Calculated properties

According to DFT-HSE06, C6H4CdN2O4S3 [P212121] has a computed band gap of 4.0 eV.